Simulation summary

Q: What does r2SCAN with spin–orbit coupling give for CrZnMg14O16 (Pmmm, no. 47)?
A: The magnetic anisotropy constant is 0.15 MJ/m³, the magnetic anisotropy energy is 0.27 meV per magnetic atom and the spin magnetisation is 0.15 T.

Task: estimate the r2SCAN result for Pd2Ca5Sb (I4/mcm, no. 140).
Answer: nearest neighbours (Pd–Pd) 2.74 Å, nearest neighbours (Ca–Pd) 3.04 Å and nearest neighbours (Ca–Sb) 3.34 Å

Task: estimate the r2SCAN result for SrGe(PO4)2 (C2/m).
Answer: bulk modulus 87 GPa

Task: estimate the HSE06 result for In2ScN3 (Immm, no. 71).
Answer: theoretical widest gap near the Fermi level 1.840 eV and theoretical gap between filled and empty levels 1.840 eV

Q: What does r2SCAN give for Zn2Ru2LaB (P4/mmm, no. 123) (remark: metallic, and in good metals electrons carry most of the heat)?
A: The bulk over shear modulus is 1.86, the longitudinal sound speed is 5.33 km/s, the transverse sound speed is 2.98 km/s, the mean sound speed is 3.32 km/s, the Debye temperature is 390 K and the minimum lattice thermal conductivity is 0.98 W/(m K).

Task: estimate the r2SCAN+rVV10 result for the (0001) surface of BaSr3Ag4Bi4 (P-3m1).
Answer: surface energy 0.83 J/m2

Task: estimate the r2SCAN result for Ta6CoRh5 (Immm).
Answer: electrons per atom (filled shells, Ta 5d) 3.9, band centre from the Fermi level (filled shells, Ta 5d) -2.67 eV, electrons per atom (filled shells, Co 3d) 7.8, band centre from the Fermi level (filled shells, Co 3d) -2.12 eV, electrons per atom (filled shells, Rh 4d) 8.2 and band centre from the Fermi level (filled shells, Rh 4d) -3.23 eV

Q: What does r2SCAN give for Sn4Ac8O3 (Pmm2, no. 25)?
A: The bulk modulus is 56 GPa.

Q: What does r2SCAN+rVV10 give for SnCa2Te4 (Pnma, no. 62)?
A: The energy above hull is 62 meV/atom, the cohesive energy is 3.68 eV/atom, the density is 4.52 g/cm³ and the formation energy with spin-orbit coupling is -1.117 eV/atom.

Q: What does r2SCAN give for Nb3Ti3Sb2 (Pmm2, no. 25)?
A: The log moment slope with log volume is 7.91 and the hydrostatic bulk modulus is 147 GPa.

Task: estimate the r2SCAN result for In12GeBi3 (P4/mmm, no. 123).
Answer: width of hyperbolic range 0.00 eV and mean interband ε2 from 800 to 2500 nm 69

Q: What does r2SCAN give for Ni3C (P6322, no. 182)?
A: The field gradient Vzz (Ni) is 3.90 ×10²¹ V/m², the field gradient's asymmetry (Ni) is 0.39, the quadrupole coupling size (Ni) is 15.3 MHz, the highest NQR line (Ni) is 7.84 MHz, the field gradient Vzz (C) is 0.21 ×10²¹ V/m² and the field gradient's asymmetry (C) is 0.00.